crystal, symmetry, functional, frequency of the lowest Γ-point optical mode (negative values denote imaginary frequencies) [cm-1], ε∞ (isotropic average), direction-averaged n(0)
ordered Mg0.5Zn0.5S0.75Te0.25, "Amm2, no. 38", r²SCAN, 53.38, 5.055, 2.248